| Crystal | Space group | Functional | Remark | Result |
|---|---|---|---|---|
| monoclinic V₃Si₂O₈ | Pc, monoclinic | r2SCAN+U and HSE06 | signs depend on the cell's orientation | piezoelectric stress coefficient (e11) -1.16 C/m²; piezoelectric stress coefficient (e12) 0.46 C/m²; piezoelectric stress coefficient (e13) 0.45 C/m²; piezoelectric stress coefficient (e15) -0.63 C/m²; piezoelectric stress coefficient (e24) -0.22 C/m²; piezoelectric stress coefficient (e26) -0.17 C/m² |
| tetragonal CrErO₄ | I4₁22, tetragonal | r2SCAN+U and HSE06 | signs depend on the cell's orientation | piezoelectric stress coefficient (e14) -0.14 C/m² |
| triclinic In₂ZnTe₂Se₂ | P1, triclinic | r2SCAN+rVV10 and r2SCAN | signs depend on the cell's orientation | piezoelectric stress coefficient (e21) -0.01 C/m²; piezoelectric stress coefficient (e22) 0.00 C/m²; piezoelectric stress coefficient (e23) -0.01 C/m²; piezoelectric stress coefficient (e24) 0.05 C/m²; piezoelectric stress coefficient (e25) 0.15 C/m²; piezoelectric stress coefficient (e26) -0.02 C/m² |
| K2NiF4-type CoLaSrO₄ | I4mm, tetragonal | r2SCAN+U | signs depend on the cell's orientation | piezoelectric stress coefficient (e15) 0.16 C/m²; piezoelectric stress coefficient (e31) 0.31 C/m²; piezoelectric stress coefficient (e33) -1.07 C/m² |
| rhombohedral CrIn₃S₆ | R3, rhombohedral | r2SCAN and PBEsol+U | signs depend on the cell's orientation | piezoelectric stress coefficient (e11) -0.13 C/m²; piezoelectric stress coefficient (e14) -0.04 C/m²; piezoelectric stress coefficient (e15) -0.02 C/m²; piezoelectric stress coefficient (e22) -0.09 C/m²; piezoelectric stress coefficient (e31) 0.07 C/m²; piezoelectric stress coefficient (e33) 0.29 C/m² |
| rhombohedral caesium bromate | R3m, rhombohedral | r²SCAN | signs depend on the cell's orientation | piezoelectric stress coefficient (e15) -0.22 C/m²; piezoelectric stress coefficient (e22) 0.07 C/m²; piezoelectric stress coefficient (e31) -0.13 C/m²; piezoelectric stress coefficient (e33) -0.29 C/m² |
| monoclinic NaCaSiO₄H | P2₁, monoclinic | r²SCAN | signs depend on the cell's orientation | piezoelectric stress coefficient (e14) 0.05 C/m²; piezoelectric stress coefficient (e16) 0.00 C/m²; piezoelectric stress coefficient (e21) 0.10 C/m²; piezoelectric stress coefficient (e22) 0.04 C/m²; piezoelectric stress coefficient (e23) 0.09 C/m²; piezoelectric stress coefficient (e25) 0.06 C/m² |
| orthorhombic Ga₅As₃Se₃ | Pmm2, orthorhombic | r2SCAN+rVV10 and r2SCAN | signs depend on the cell's orientation | piezoelectric stress coefficient (e15) -0.23 C/m²; piezoelectric stress coefficient (e24) -0.13 C/m²; piezoelectric stress coefficient (e31) -0.16 C/m²; piezoelectric stress coefficient (e32) 0.00 C/m²; piezoelectric stress coefficient (e33) -0.04 C/m² |
| Y2Ag2Te3S | Cm | r2SCAN+rVV10 and r2SCAN | signs depend on the cell's orientation | piezoelectric stress coefficient (e11) 0.28 C/m²; piezoelectric stress coefficient (e12) -0.02 C/m²; piezoelectric stress coefficient (e13) -0.08 C/m²; piezoelectric stress coefficient (e15) -0.12 C/m²; piezoelectric stress coefficient (e24) -0.10 C/m²; piezoelectric stress coefficient (e26) -0.10 C/m² |
| Li4Al3Ge3O12Br | P-43n | r²SCAN | signs depend on the cell's orientation | piezoelectric stress coefficient (e14) 0.19 C/m² |
| monoclinic MoFeLaCaO₆ | Pc, monoclinic | r2SCAN+U and HSE06 | signs depend on the cell's orientation | piezoelectric stress coefficient (e31) -0.02 C/m²; piezoelectric stress coefficient (e32) 0.12 C/m²; piezoelectric stress coefficient (e33) -0.13 C/m²; piezoelectric stress coefficient (e35) 0.06 C/m² |
| orthorhombic diindium trisulfide | Imm2, orthorhombic | r2SCAN+rVV10 and r2SCAN | signs depend on the cell's orientation | piezoelectric stress coefficient (e15) -0.07 C/m²; piezoelectric stress coefficient (e24) 0.37 C/m²; piezoelectric stress coefficient (e31) -0.16 C/m²; piezoelectric stress coefficient (e32) 0.17 C/m²; piezoelectric stress coefficient (e33) -0.05 C/m² |